Calculated properties

* CMo3N3Nb (space group P3m1): DFT-HSE06 (remark: doubtful: it includes the strain energy of another functional's geometry) formation energy -0.5 eV/atom
* ordered InP0.75As0.25 (space group P3m1): DFT-r2SCAN formation energy -0.4 eV/atom
* alpha-manganese(II) sulfide (space group Fm-3m): r2SCAN0 formation energy -1.4 eV/atom; vs experiment: formation enthalpy -205.2 kJ/mol
* SiTiZr (space group P-62m): DFT (LDA) (remark: doubtful: it includes the strain energy of another functional's geometry) formation energy -0.8 eV/atom
* C8H8N2O2S4Zn (space group P-1): r2SCAN+rVV10 formation energy -0.1 eV/atom
* MgBe7S5Se3 (space group P3m1): DFT-PBEsol formation energy -1.0 eV/atom
* CrNa2S4Ti (space group P2/m): optB86b-vdW (remark: doubtful: it includes the strain energy of another functional's geometry) formation energy -1.3 eV/atom
* Ni2PSn (space group Pnma): DFT-r2SCAN formation energy -0.4 eV/atom
* AgAu4Sn3 (space group Pmm2): TM (remark: doubtful: it includes the strain energy of another functional's geometry) formation energy -0.1 eV/atom
* K3RbCd2Cl4Br4 (space group Amm2): MS1 formation energy -1.6 eV/atom
* CdGe2Na6 (space group C2/m): DFT-r2SCAN formation energy -0.1 eV/atom
* CsRbAuF6 (space group Cm): DFT-r2SCAN formation energy -2.1 eV/atom
* C18H12CuN6S4 (space group P-1): r2SCAN+rVV10 formation energy 0.1 eV/atom
* K3ScH5F (space group P1): DFT-r2SCAN formation energy -0.9 eV/atom
* CuPo (space group F-43m): r2SCAN+SOC formation energy 0.2 eV/atom
* Se5TeZn6 (space group P31m): OFR2 (remark: doubtful: it includes the strain energy of another functional's geometry) formation energy -0.7 eV/atom
* Ir5V (space group P4/mmm): DFT-PBEsol formation energy -0.2 eV/atom
* Y2CmN3 (space group P-3m1): DFT-r2SCAN formation energy -1.8 eV/atom
* LaAgSb2 (space group P4/nmm): MS2 formation energy -0.8 eV/atom
* CrNb5 (space group Cmmm): SevenNet-l3i5 (machine-learned potential) formation energy 0.1 eV/atom
* In5La (space group Immm): r2SCAN+rVV10 formation energy -0.4 eV/atom
* Os4Sc2TaZr (space group P4/mmm): DFT-r2SCAN formation energy -0.6 eV/atom
* InAl3Sb2As2 (space group R3m): DFT-PBEsol formation energy -0.2 eV/atom
* FeCu4In (space group F-43m): DFT-PBEsol (remark: not the ground state) formation energy 0.2 eV/atom
* BaHfO8V2 (space group P-3m1): DFT-r2SCAN formation energy -3.1 eV/atom
* Ga3Ge2Sc3Zn (space group P-62m): DFT-r2SCAN formation energy -0.6 eV/atom
* NbMoCH (space group I-4m2): DFT-r2SCAN formation energy -0.3 eV/atom
* IrPbRhSc3 (space group I4/mmm), I4/mmm chemical order, 80% hetero-pairs: PET-OMat-S (machine-learned potential) formation energy -0.8 eV/atom
* AgTe4Ti2 (space group P-1): r2SCAN+rVV10 formation energy -0.7 eV/atom
* AuGaSe2 (space group Cc): rev-vdW-DF2 formation energy -0.3 eV/atom
* β-uranium(VI) oxide: B3LYP formation energy -3.4 eV/atom; vs experiment: formation enthalpy -1220 kJ/mol (β)
* K2CrCl5·H2O (space group Pnma): r2SCAN+U formation energy -1.7 eV/atom